## MnSn2F11 (C2)
r2SCAN+U results
electrons per atom (filled shells, F 2p): 5.6
band centre from the valence band top (filled shells, F 2p): -2.85 eV

## PdVTe2 (Pmna)
r2SCAN+rVV10 results
electrons per atom (filled shells, Te 5p): 4.3
band centre from the Fermi level (filled shells, Te 5p): -3.25 eV

## SrCa8Rh2 (C2/m)
r²SCAN results
electrons per atom (filled shells, Rh 4d): 9.1
band centre from the Fermi level (filled shells, Rh 4d): -1.91 eV

## RbAmSe4 (P4/nbm)
r2SCAN+rVV10 results
electrons per atom (filled shells, Rb 4p): 6.0
band centre from the Fermi level (filled shells, Rb 4p): -11.04 eV
electrons per atom (filled shells, Am 6d): 2.0
electrons per atom (filled shells, Am 5f): 6.5
band centre from the Fermi level (filled shells, Am 5f): -0.61 eV
electrons per atom (filled shells, Se 4p): 4.4

## Y2Fe (I4/mmm)
r2SCAN+rVV10 results
electrons per atom (filled shells, Y 4d): 2.2
band centre from the Fermi level (filled shells, Y 4d): -1.33 eV
electrons per atom (filled shells, Fe 3d): 6.7
band centre from the Fermi level (filled shells, Fe 3d): -2.26 eV

## CoSnGe (F-43m)
r²SCAN results
electrons per atom (filled shells, Co 3d): 8.1
band centre from the Fermi level (filled shells, Co 3d): -1.41 eV
electrons per atom (filled shells, Sn 5s): 1.3
band centre from the Fermi level (filled shells, Sn 5s): -7.70 eV
electrons per atom (filled shells, Sn 5p): 2.5
band centre from the Fermi level (filled shells, Sn 5p): -3.96 eV

## La6PtAs2 (P-62m)
r2SCAN+rVV10 results
electrons per atom (filled shells, As 4s): 1.5
band centre from the Fermi level (filled shells, As 4s): -10.52 eV
electrons per atom (filled shells, As 4p): 3.7
band centre from the Fermi level (filled shells, As 4p): -2.67 eV

## Co5Ga4Ge (P4/mmm)
r²SCAN results
electrons per atom (filled shells, Ge 4s): 1.3
band centre from the Fermi level (filled shells, Ge 4s): -9.96 eV
electrons per atom (filled shells, Ge 4p): 2.9
band centre from the Fermi level (filled shells, Ge 4p): -5.17 eV